HSE06 hybrid DFT run on HfVW2 [Cmmm] finished: lowest q = 0 optical phonon frequency ν_opt (minus sign if imaginary) = 80.06 cm^-1
HSE06 hybrid DFT run on orthorhombic Ag2SnSe3(010) surface [Imm2, #44], 12.6 Å thick film finished: surface IP = 5.44 eV
r2SCAN meta-GGA run on trigonal Sc3N2S [P-3m1, #164] finished: E_f = -2.13 eV atom⁻¹
r2SCAN meta-GGA run on hexagonal TiTaNi6 [P-6m2, #187] finished: EFG Vzz (Ti) = -2.05 ×10²¹ V/m², EFG asymmetry parameter η at the Ti site = 0.00, absolute value of the nuclear quadrupole coupling constant of titanium = 12.3 MHz, highest-frequency Ti NQR line = 2.63 MHz, EFG Vzz (Ta) = -11.9 ×10²¹ V/m², EFG asymmetry parameter η at the Ta site = 0.00
HSE06 hybrid DFT run on monoclinic Ga2O3, Be_Ga-N_O complex (remark: Be_Ga–N_O(+4) has rearranged away from the named sites; Be_Ga–N_O(+4) may not be converged; the host may rearrange around Be_Ga–N_O(+4)) finished: Eb (positive if bound) for (Be_Ga-N_O)[+4] formed from Be_Ga[0] + N_O[+4] = 2.36 eV
HSE06 hybrid DFT run on hexagonal Ti2AlN [P6_3/mmc, #194], [1-100] axis strained uniaxially by -1% finished: lowest q = 0 optical phonon frequency ν_opt (minus sign if imaginary) = 110.2 cm^-1
r²SCAN, against HSE06's band edges run on Ge, Ir_Ge center finished: defect donor level below the conduction band edge = 0.68 eV, acceptor transition level relative to the valence band maximum = 0.34 eV, depth of the deepest CTL from the closest band edge = 0.34 eV
r²SCAN+rVV10 run on triclinic C13H10Cl2O3S [P-1, #2] finished: E_f = -0.21 eV atom⁻¹
r2SCAN meta-GGA run on tetragonal ErRh2Si2 [I4/mmm, #139] finished: minimum Rh–Si interatomic distance = 2.38 angstrom, minimum Er–Si interatomic distance = 3.09 angstrom
r2SCAN meta-GGA run on monoclinic HfSnW2O10 [Cm, #8] finished: E_f = -2.43 eV atom⁻¹
PBEsol+DMFT at 600 K with a fixed double counting, paramagnetic run on Ru3V2O10 [P42/mnm], double counting: fixed, bands: pbesol, kelvin: 600 finished: charge gap of the paramagnetic DMFT solution = 0.0 eV, DMFT mass renormalization = 1.70, DMFT-calculated electronic heat capacity coefficient per f.u. = 35.9 mJ/(mol K²), maximum single-axis long-lived local moment of the paramagnetic phase from DMFT = 0.92 μ_B, maximum instantaneous local moment along a single axis (DMFT) = 1.76 μ_B
r2SCAN meta-GGA run on monoclinic RhIr2Te6 [C2/m, #12] (remark: metallic, and in good metals electrons carry most of the heat) finished: ratio of bulk to shear moduli (K/G) = 1.82, longitudinal wave velocity = 4.05 km/s, transverse elastic wave velocity vt = 2.28 km/s, mean sound velocity vm = 2.54 km/s, Debye temperature TD = 261 K, theoretical minimum κL = 0.57 W m-1 K-1